DFT results

Calculations on ZnIn2SnSb4 (I-42m) with r2SCAN + spin-orbit coupling (remark: The undoped crystal's own electrons and holes change the coefficient by 10 μV/K or more up to 10¹⁹ per cm³ at 300 K, up to 10¹⁹ at 600 K and up to 10²⁰ at 900 K, and the second set's often at heavier doping and lower temperature too. Those values, of which some even have their sign reversed, hang on the gap, and on giving electrons and holes the same relaxation time. r2SCAN usually makes a gap too narrow. HSE06 gives these bands a gap of 0.22 eV) yield an a-axis electrical conductivity per relaxation time σ/τ of the undoped material at 300 K of 0.34 ×10¹⁸ per Ω m s, an a-axis electrical conductivity per relaxation time σ/τ of the undoped material at 600 K of 1.2 ×10¹⁸ per Ω m s, an a-axis electrical conductivity per relaxation time σ/τ of the undoped material at 900 K of 2.9 ×10¹⁸ per Ω m s, a ratio of c-axis electrical conductivity to relaxation time at 300 K without doping of 0.30 ×10¹⁸ per Ω m s, a ratio of c-axis electrical conductivity to relaxation time at 600 K without doping of 1.0 ×10¹⁸ per Ω m s and a ratio of c-axis electrical conductivity to relaxation time at 900 K without doping of 2.5 ×10¹⁸ per Ω m s.
With r2SCAN + spin-orbit coupling, we obtain for Sb4Se3 (R-3m) (remark: The undoped crystal's own electrons and holes change the coefficient by 10 μV/K or more up to 10²⁰ per cm³ at 300 K, up to 10²⁰ at 600 K and up to 10²⁰ at 900 K, and the second set's often at heavier doping and lower temperature too. Those values, of which some even have their sign reversed, hang on the overlap, and on giving electrons and holes the same relaxation time. r2SCAN can close a real gap. HSE06 gives these bands no gap) an a-axis electrical conductivity per relaxation time σ/τ of the undoped material at 300 K of 28 ×10¹⁸ per Ω m s, an a-axis electrical conductivity per relaxation time σ/τ of the undoped material at 600 K of 27 ×10¹⁸ per Ω m s and an a-axis electrical conductivity per relaxation time σ/τ of the undoped material at 900 K of 28 ×10¹⁸ per Ω m s.
Calculations on the Sr-Ir-In compound SrIrIn4 (Pmma) with r2SCAN + spin-orbit coupling (remark: The undoped crystal's own electrons and holes change the coefficient by 10 μV/K or more up to 10²¹ per cm³ at 300 K, up to 10²¹ at 600 K and up to 10²¹ at 900 K, and the second set's often at heavier doping and lower temperature too. Those values hang on the overlap, and on giving electrons and holes the same relaxation time. HSE06 gives these bands no gap) yield a ratio of c-axis electrical conductivity to relaxation time at 300 K without doping of 170 ×10¹⁸ per Ω m s, a ratio of c-axis electrical conductivity to relaxation time at 600 K without doping of 170 ×10¹⁸ per Ω m s and a ratio of c-axis electrical conductivity to relaxation time at 900 K without doping of 170 ×10¹⁸ per Ω m s.
With r2SCAN + spin-orbit coupling, we obtain for AuAg2PS4 (Fmm2) an a-axis electrical conductivity per relaxation time σ/τ of the undoped material at 900 K of 0.0032 ×10¹⁸ per Ω m s, an intrinsic b-axis conductivity per unit relaxation time (σ_b/τ) at T = 900 K of 0.00067 ×10¹⁸ per Ω m s and a ratio of c-axis electrical conductivity to relaxation time at 900 K without doping of 0.00081 ×10¹⁸ per Ω m s.
With r2SCAN + spin-orbit coupling, we obtain for BaRh2Si9 (barium rhodium silicide) (C2/c) (remark: The undoped crystal's own electrons and holes change the coefficient by 10 μV/K or more up to 10¹⁹ per cm³ at 300 K, up to 10²⁰ at 600 K and up to 10²⁰ at 900 K, and the second set's often at heavier doping and lower temperature too. Those values hang on the gap, and on giving electrons and holes the same relaxation time. HSE06 gives these bands a gap of 0.33 eV) an electrical conductivity divided by relaxation time (undoped, third-best conducting axis, 300 K) of 0.088 ×10¹⁸ per Ω m s, an electrical conductivity divided by relaxation time (undoped, third-best conducting axis, 600 K) of 0.95 ×10¹⁸ per Ω m s and an electrical conductivity divided by relaxation time (undoped, third-best conducting axis, 900 K) of 2.9 ×10¹⁸ per Ω m s.
Calculations on rocksalt DyP with r2SCAN + spin-orbit coupling (remark: The undoped crystal's own electrons and holes change the coefficient by 10 μV/K or more up to 10²⁰ per cm³ at 300 K, up to 10²¹ at 600 K and up to 10²¹ at 900 K, and the second set's often at heavier doping and lower temperature too. Those values, of which some even have their sign reversed, hang on the overlap, and on giving electrons and holes the same relaxation time. r2SCAN can close a real gap. In the DFT code and without spin-orbit coupling, HSE06 gives these bands no gap) yield an intrinsic conductivity per unit relaxation time (σ/τ) at T = 300 K of 77 ×10¹⁸ per Ω m s, an intrinsic conductivity per unit relaxation time (σ/τ) at T = 600 K of 79 ×10¹⁸ per Ω m s and an intrinsic conductivity per unit relaxation time (σ/τ) at T = 900 K of 82 ×10¹⁸ per Ω m s.
Calculations on rhombohedral CaC6 with HSE06 + spin-orbit coupling yield an a-axis electrical conductivity per relaxation time σ/τ of the undoped material at 300 K of 1100 ×10¹⁸ per Ω m s, an a-axis electrical conductivity per relaxation time σ/τ of the undoped material at 600 K of 1100 ×10¹⁸ per Ω m s, an a-axis electrical conductivity per relaxation time σ/τ of the undoped material at 900 K of 1100 ×10¹⁸ per Ω m s, a ratio of c-axis electrical conductivity to relaxation time at 300 K without doping of 250 ×10¹⁸ per Ω m s, a ratio of c-axis electrical conductivity to relaxation time at 600 K without doping of 250 ×10¹⁸ per Ω m s and a ratio of c-axis electrical conductivity to relaxation time at 900 K without doping of 250 ×10¹⁸ per Ω m s.
With r2SCAN + spin-orbit coupling, we obtain for NaCl-type TbAs (remark: The undoped crystal's own electrons and holes change the coefficient by 10 μV/K or more up to 10²⁰ per cm³ at 300 K, up to 10²¹ at 600 K and up to 10²¹ at 900 K, and the second set's often at heavier doping and lower temperature too. Those values, of which some even have their sign reversed, hang on the overlap, and on giving electrons and holes the same relaxation time. r2SCAN can close a real gap. In the DFT code and without spin-orbit coupling, HSE06 gives these bands no gap) an intrinsic conductivity per unit relaxation time (σ/τ) at T = 300 K of 78 ×10¹⁸ per Ω m s, an intrinsic conductivity per unit relaxation time (σ/τ) at T = 600 K of 79 ×10¹⁸ per Ω m s and an intrinsic conductivity per unit relaxation time (σ/τ) at T = 900 K of 82 ×10¹⁸ per Ω m s.
Calculations on pyrite FeS2 with r2SCAN + spin-orbit coupling (remark: The undoped crystal's own electrons and holes change the coefficient by 10 μV/K or more up to 10¹⁸ per cm³ at 600 K and up to 10²⁰ at 900 K, and the second set's often at heavier doping and lower temperature too. Those values, of which some even have their sign reversed, hang on the gap, and on giving electrons and holes the same relaxation time. r2SCAN usually makes a gap too narrow; The holes are so heavy that they may hop rather than move in bands, which the calculation assumes) yield an intrinsic conductivity per unit relaxation time (σ/τ) at T = 600 K of 0.0038 ×10¹⁸ per Ω m s and an intrinsic conductivity per unit relaxation time (σ/τ) at T = 900 K of 0.11 ×10¹⁸ per Ω m s.
With HSE06 + spin-orbit coupling, we obtain for BiTeSe (C2/m) a σ/τ in the direction of maximum conductivity at zero doping and T = 300 K of 0.58 ×10¹⁸ per Ω m s, a σ/τ in the direction of maximum conductivity at zero doping and T = 600 K of 2.4 ×10¹⁸ per Ω m s, a σ/τ in the direction of maximum conductivity at zero doping and T = 900 K of 5.8 ×10¹⁸ per Ω m s, an undoped electrical conductivity normalised by relaxation time τ (second principal axis, 300 K) of 0.32 ×10¹⁸ per Ω m s, an undoped electrical conductivity normalised by relaxation time τ (second principal axis, 600 K) of 1.8 ×10¹⁸ per Ω m s and an undoped electrical conductivity normalised by relaxation time τ (second principal axis, 900 K) of 5.4 ×10¹⁸ per Ω m s.
With r2SCAN + spin-orbit coupling, we obtain for AgCd2GaS4 (Pmn21) an a-axis electrical conductivity per relaxation time σ/τ of the undoped material at 900 K of 0.00037 ×10¹⁸ per Ω m s, an intrinsic b-axis conductivity per unit relaxation time (σ_b/τ) at T = 900 K of 0.00039 ×10¹⁸ per Ω m s and a ratio of c-axis electrical conductivity to relaxation time at 900 K without doping of 0.00042 ×10¹⁸ per Ω m s.
With r2SCAN + spin-orbit coupling, we obtain for BiTeS (C2/m) (remark: The undoped crystal's own electrons and holes change the coefficient by 10 μV/K or more up to 10²⁰ per cm³ at 300 K, up to 10²⁰ at 600 K and up to 10²¹ at 900 K, and the second set's often at heavier doping and lower temperature too. Those values, of which some even have their sign reversed, hang on the overlap, and on giving electrons and holes the same relaxation time. r2SCAN can close a real gap. HSE06 gives these bands no gap) an electrical conductivity divided by relaxation time (undoped, third-best conducting axis, 300 K) of 4.3 ×10¹⁸ per Ω m s, an electrical conductivity divided by relaxation time (undoped, third-best conducting axis, 600 K) of 4.9 ×10¹⁸ per Ω m s and an electrical conductivity divided by relaxation time (undoped, third-best conducting axis, 900 K) of 5.5 ×10¹⁸ per Ω m s.
With HSE06 + spin-orbit coupling, we obtain for ZrSe2 (zirconium selenide) (P6_3mc) an a-axis electrical conductivity per relaxation time σ/τ of the undoped material at 600 K of 0.0026 ×10¹⁸ per Ω m s, an a-axis electrical conductivity per relaxation time σ/τ of the undoped material at 900 K of 0.092 ×10¹⁸ per Ω m s, a ratio of c-axis electrical conductivity to relaxation time at 600 K without doping of 0.00073 ×10¹⁸ per Ω m s and a ratio of c-axis electrical conductivity to relaxation time at 900 K without doping of 0.027 ×10¹⁸ per Ω m s.
With r2SCAN + spin-orbit coupling, we obtain for AuAsTeO6 (P-31c) (remark: The undoped crystal's own electrons and holes change the coefficient by 10 μV/K or more up to 10²¹ per cm³ at 300 K, up to 10²¹ at 600 K and up to 10²¹ at 900 K, and the second set's often at heavier doping and lower temperature too. Those values, of which some even have their sign reversed, hang on the overlap, and on giving electrons and holes the same relaxation time. r2SCAN can close a real gap) an intrinsic conductivity per unit relaxation time (σ/τ) at T = 300 K of 26 ×10¹⁸ per Ω m s, an intrinsic conductivity per unit relaxation time (σ/τ) at T = 600 K of 31 ×10¹⁸ per Ω m s and an intrinsic conductivity per unit relaxation time (σ/τ) at T = 900 K of 36 ×10¹⁸ per Ω m s.
Calculations on gamma-InSe with r2SCAN + spin-orbit coupling (remark: The undoped crystal's own electrons and holes change the coefficient by 10 μV/K or more up to 10¹⁸ per cm³ at 900 K, and the second set's often at heavier doping and lower temperature too. Those values hang on the gap, and on giving electrons and holes the same relaxation time. r2SCAN usually makes a gap too narrow. HSE06 gives these bands a gap of 1.13 eV) yield an a-axis electrical conductivity per relaxation time σ/τ of the undoped material at 600 K of 0.00082 ×10¹⁸ per Ω m s, an a-axis electrical conductivity per relaxation time σ/τ of the undoped material at 900 K of 0.021 ×10¹⁸ per Ω m s, a ratio of c-axis electrical conductivity to relaxation time at 600 K without doping of 0.0019 ×10¹⁸ per Ω m s and a ratio of c-axis electrical conductivity to relaxation time at 900 K without doping of 0.044 ×10¹⁸ per Ω m s.
With r2SCAN + spin-orbit coupling, we obtain for AgCuGa2Se4 (I-4) (remark: The undoped crystal's own electrons and holes change the coefficient by 10 μV/K or more up to 10¹⁸ per cm³ at 600 K and up to 10¹⁹ at 900 K, and the second set's often at heavier doping and lower temperature too. Those values, of which some even have their sign reversed, hang on the gap, and on giving electrons and holes the same relaxation time. r2SCAN usually makes a gap too narrow. HSE06 gives these bands a gap of 1.28 eV) an a-axis electrical conductivity per relaxation time σ/τ of the undoped material at 300 K of 2.5e-05 ×10¹⁸ per Ω m s, an a-axis electrical conductivity per relaxation time σ/τ of the undoped material at 600 K of 0.018 ×10¹⁸ per Ω m s, an a-axis electrical conductivity per relaxation time σ/τ of the undoped material at 900 K of 0.21 ×10¹⁸ per Ω m s, a ratio of c-axis electrical conductivity to relaxation time at 300 K without doping of 3.1e-05 ×10¹⁸ per Ω m s, a ratio of c-axis electrical conductivity to relaxation time at 600 K without doping of 0.020 ×10¹⁸ per Ω m s and a ratio of c-axis electrical conductivity to relaxation time at 900 K without doping of 0.23 ×10¹⁸ per Ω m s.
With r2SCAN + spin-orbit coupling, we obtain for PtS2 (R-3m) (remark: The undoped crystal's own electrons and holes change the coefficient by 10 μV/K or more up to 10¹⁸ per cm³ at 900 K, and the second set's often at heavier doping and lower temperature too. Those values hang on the gap, and on giving electrons and holes the same relaxation time. r2SCAN usually makes a gap too narrow. HSE06 gives these bands a gap of 2.11 eV) an intrinsic conductivity per unit relaxation time (σ/τ) at T = 900 K of 0.0030 ×10¹⁸ per Ω m s.
Calculations on AgMg2GaTe4 (silver magnesium gallium telluride) (I-42m) with r2SCAN + spin-orbit coupling yield an a-axis electrical conductivity per relaxation time σ/τ of the undoped material at 900 K of 0.00037 ×10¹⁸ per Ω m s and a ratio of c-axis electrical conductivity to relaxation time at 900 K without doping of 0.00029 ×10¹⁸ per Ω m s.
Calculations on BaRu2Ge2 (barium ruthenium germanide) (Fddd) with r2SCAN + spin-orbit coupling (remark: The undoped crystal's own electrons and holes change the coefficient by 10 μV/K or more up to 10²¹ per cm³ at 300 K, up to 10²¹ at 600 K and up to 10²¹ at 900 K, and the second set's often at heavier doping and lower temperature too. Those values hang on the overlap, and on giving electrons and holes the same relaxation time. HSE06 gives these bands no gap) yield an a-axis electrical conductivity per relaxation time σ/τ of the undoped material at 300 K of 59 ×10¹⁸ per Ω m s, an a-axis electrical conductivity per relaxation time σ/τ of the undoped material at 600 K of 65 ×10¹⁸ per Ω m s, an a-axis electrical conductivity per relaxation time σ/τ of the undoped material at 900 K of 75 ×10¹⁸ per Ω m s, an intrinsic b-axis conductivity per unit relaxation time (σ_b/τ) at T = 300 K of 81 ×10¹⁸ per Ω m s, an intrinsic b-axis conductivity per unit relaxation time (σ_b/τ) at T = 600 K of 86 ×10¹⁸ per Ω m s and an intrinsic b-axis conductivity per unit relaxation time (σ_b/τ) at T = 900 K of 94 ×10¹⁸ per Ω m s.
Calculations on ZnBeSi2As4 (I-4) with HSE06 + spin-orbit coupling yield an a-axis electrical conductivity per relaxation time σ/τ of the undoped material at 900 K of 0.00037 ×10¹⁸ per Ω m s and a ratio of c-axis electrical conductivity to relaxation time at 900 K without doping of 0.00037 ×10¹⁸ per Ω m s.
With r2SCAN + spin-orbit coupling, we obtain for hexagonal ZrO (P-62m) (remark: The undoped crystal's own electrons and holes change the coefficient by 10 μV/K or more up to 10²⁰ per cm³ at 300 K, up to 10²¹ at 600 K and up to 10²¹ at 900 K, and the second set's often at heavier doping and lower temperature too. Those values hang on the overlap, and on giving electrons and holes the same relaxation time. r2SCAN can close a real gap. HSE06 gives these bands no gap) an a-axis electrical conductivity per relaxation time σ/τ of the undoped material at 300 K of 15 ×10¹⁸ per Ω m s, an a-axis electrical conductivity per relaxation time σ/τ of the undoped material at 600 K of 16 ×10¹⁸ per Ω m s, an a-axis electrical conductivity per relaxation time σ/τ of the undoped material at 900 K of 18 ×10¹⁸ per Ω m s, a ratio of c-axis electrical conductivity to relaxation time at 300 K without doping of 9.4 ×10¹⁸ per Ω m s, a ratio of c-axis electrical conductivity to relaxation time at 600 K without doping of 11 ×10¹⁸ per Ω m s and a ratio of c-axis electrical conductivity to relaxation time at 900 K without doping of 14 ×10¹⁸ per Ω m s.
Calculations on Tl2HgSnSe4 (thallium mercury tin selenide) (I-42m) with HSE06 + spin-orbit coupling yield an a-axis electrical conductivity per relaxation time σ/τ of the undoped material at 600 K of 0.00057 ×10¹⁸ per Ω m s, an a-axis electrical conductivity per relaxation time σ/τ of the undoped material at 900 K of 0.020 ×10¹⁸ per Ω m s, a ratio of c-axis electrical conductivity to relaxation time at 600 K without doping of 0.00034 ×10¹⁸ per Ω m s and a ratio of c-axis electrical conductivity to relaxation time at 900 K without doping of 0.015 ×10¹⁸ per Ω m s.
Calculations on tetragonal PbCsBr3 with HSE06 + spin-orbit coupling yield an a-axis electrical conductivity per relaxation time σ/τ of the undoped material at 900 K of 0.00047 ×10¹⁸ per Ω m s and a ratio of c-axis electrical conductivity to relaxation time at 900 K without doping of 0.00068 ×10¹⁸ per Ω m s.
With r2SCAN + spin-orbit coupling, we obtain for SbS (P-3m1) (remark: The undoped crystal's own electrons and holes change the coefficient by 10 μV/K or more up to 10²⁰ per cm³ at 300 K, up to 10²⁰ at 600 K and up to 10²⁰ at 900 K, and the second set's often at heavier doping and lower temperature too. Those values, of which some even have their sign reversed, hang on the gap, and on giving electrons and holes the same relaxation time. r2SCAN usually makes a gap too narrow. HSE06 gives these bands a gap of 0.05 eV) an a-axis electrical conductivity per relaxation time σ/τ of the undoped material at 300 K of 8.7 ×10¹⁸ per Ω m s, an a-axis electrical conductivity per relaxation time σ/τ of the undoped material at 600 K of 13 ×10¹⁸ per Ω m s and an a-axis electrical conductivity per relaxation time σ/τ of the undoped material at 900 K of 16 ×10¹⁸ per Ω m s.